Task: estimate the DFT-PBEsol result for InGaPAs (P2221, no. 17).
Answer: volume of the unit cell 191.6 Å³, number of atoms in the cell 8 and volume per atom 23.95 Å³

Q: What does BLYP give for Sc3Ni2Hg (P4/mmm, no. 123)?
A: The unit cell volume is 109.3 Å³ and the number of atoms in the cell is 6.

Task: estimate the DFT-r2SCAN result for calcium boride (CaB6) (Pm-3m, no. 221).
Answer: unit cell volume (Z = 1) 70.94 Å³ and volume per atom 10.13 Å³

Task: estimate the PET-MAD-S 1.6 (machine-learned potential) result for hcp lutecium.
Answer: volume of the conventional unit cell (2 atoms) 56.24 Å³

Task: estimate the r²SCAN+rVV10 result for Li2PdSe2 (Cmc21).
Answer: volume of the conventional unit cell 365.4 Å³ and number of atoms in the cell 20

Q: What does DFT-PBE give for Ga4Al4N7As (Pm, no. 6)?
A: The unit cell volume is 199.5 Å³ and the number of atoms in the cell is 16.

Q: What does DFT-r2SCAN give for SrRhSb (P63/mmc, no. 194)?
A: The unit cell volume is 159.8 Å³ and the number of atoms in the cell is 6.

Task: estimate the DFT-PBEsol result for Sc3Rh2Ag3 (P-62m, no. 189).
Answer: unit cell volume (Z = 1) 141.3 Å³

Task: estimate the DFT-PBEsol result for Ba3Ti2SnO9 (Pmm2, no. 25).
Answer: unit cell volume 197.3 Å³ and number of formula units Z 1

Q: What does r²SCAN+rVV10 give for MgAl2Te4 (I-4, no. 82)?
A: The cell volume (Z = 2) is 451.1 Å³.

Task: estimate the DFT-PBEsol result for TaNbRu2 (P4/mmm, no. 123).
Answer: volume of the unit cell 62.27 Å³ and number of formula units Z 1

Q: What does PET-OMat-S (machine-learned potential) give for Y2BiSe (Fd-3m)?
A: The unit cell volume is 1778 Å³, the number of atoms in the cell is 64 and the volume per atom is 27.78 Å³.

Task: estimate the DFT (LDA) result for W2MoSi6 (I4/mmm).
Answer: cell volume (Z = 2) 237.4 Å³

Q: What does DFT-r2SCAN give for LaZr2Ir2 (I4/mmm, no. 139)?
A: The unit cell volume (10 atoms) is 228.3 Å³.

Q: What does DFT-PBEsol give for LaAlPAs (R3m)?
A: The volume of the unit cell (hexagonal axes, Z = 6) is 680.7 Å³ and the volume per atom is 28.36 Å³.

Q: What does DFT-r2SCAN give for Sc5Pt3 (P63/mcm)?
A: The unit cell volume is 310.4 Å³, the number of formula units Z is 2 and the volume per atom is 19.40 Å³.